Computed values

Compound; Symmetry; Functional; Reflectance dip wavelength [nm]; Reflectance R(λ_dip) [%]
Ca2Pd3AgSb4; P-4m2; r2SCAN; 540; 25
TaAlGe; Fdd2; r2SCAN; 390; 42
hexagonal Zn3PtSc3Si2; P-62m, #189; r2SCAN; 510; 45
Sc6TeSe3S2; C2/m; r2SCAN; 460; 12